Calculated properties

formula; space group; method; result
Ge3 Ni5; Cmmm; DFT-r2SCAN; "single-crystal elastic constant C11 241 GPa; single-crystal elastic constant C12 158 GPa; single-crystal elastic constant C13 149 GPa; single-crystal elastic constant C22 223 GPa; single-crystal elastic constant C23 133 GPa; single-crystal elastic constant C33 297 GPa"
C4H12N2NiO6S2; P21/c; r2SCAN+rVV10; "single-crystal elastic constant C44 15.9 GPa; single-crystal elastic constant C55 20.3 GPa; single-crystal elastic constant C66 17.5 GPa; single-crystal elastic constant C15 4.4 GPa; single-crystal elastic constant C25 4.7 GPa; single-crystal elastic constant C35 6.6 GPa"